When double perovskite CrFeLa$_2$O$_6$ [P2$_1$/c, monoclinic] is calculated with r²SCAN+U, the unit cell volume is 240.2 Å³ and the number of atoms in the cell is 20.

When rhombohedral AuCrSeTe [R3m, rhombohedral] is calculated with DFT-HSE06, the unit cell volume (hexagonal axes) is 306.6 Å³ and the number of formula units Z is 3.

When orthorhombic BRe$_3$ [Cmcm, orthorhombic] is calculated with DFT (LDA), the conventional cell volume is 191.5 Å³ and the number of formula units Z is 4.

We ran PET-OMAD-S (machine-learned potential) on orthorhombic CuInLiS$_3$ [Imm2, orthorhombic] and found that its unit cell volume (Z = 2) is 220.1 Å³ and its volume per atom is 18.34 Å³.

We ran DFT-PBEsol on orthorhombic PdSiW [Pnma, orthorhombic] and found that its conventional cell volume (12 atoms) is 169.1 Å³.

We ran MACE-MPA-0 (machine-learned potential) on tetragonal GeNbZr [P4/nmm, tetragonal] and found that its unit cell volume is 113.0 Å³ and its number of formula units Z is 2.

When monoclinic O$_3$PbTe [P2$_1$/m, monoclinic] is calculated with SevenNet-l3i5 (machine-learned potential), the conventional cell volume (Z = 2) is 183.7 Å³.

When rhombohedral Al$_2$Co$_3$Ti$_2$ [R3m, rhombohedral] is calculated with PET-OMat-S (machine-learned potential), the conventional cell volume (hexagonal axes, Z = 3) is 283.2 Å³ and the volume per atom is 13.48 Å³.

When Ca2Ni3Ge5 [Ibam] is calculated with DFT-r2SCAN, the unit cell volume (Z = 4) is 666.4 Å³.

We ran DFT-r2SCAN on Pt4Ta3Nb [I4/mmm] and found that its unit-cell volume is 258.1 Å³ and its number of formula units Z is 2.

We ran MACE-MPA-0 (machine-learned potential) on tetragonal B$_2$Fe$_5$Ge [I4/mcm, tetragonal] and found that its cell volume V is 322.5 Å³ and its number of formula units Z is 4.

We ran PET-OMAD-S (machine-learned potential) on tetragonal In$_2$S$_2$Se [I4$_1$md, tetragonal] and found that its unit-cell volume is 609.7 Å³ and its number of atoms in the cell is 20.

When cubic EuPtSi [P2$_1$3, cubic] is calculated with DFT-r2SCAN, the unit-cell volume is 264.5 Å³ and the number of atoms in the cell is 12.

When orthorhombic BaCu$_4$Mg$_4$Sr [Cmmm, orthorhombic] is calculated with PET-OMat-S (machine-learned potential), the volume of the conventional unit cell is 461.5 Å³, the number of formula units Z is 2 and the volume per atom is 23.07 Å³.

When Cu2SiTe3 [Imm2] is calculated with DFT-r2SCAN, the cell volume V (Z = 2) is 312.3 Å³.

We ran SOGGA on monoclinic IrNi$_2$PtSc$_2$ [C2/m, monoclinic] and found that its cell volume (12 atoms) is 177.3 Å³.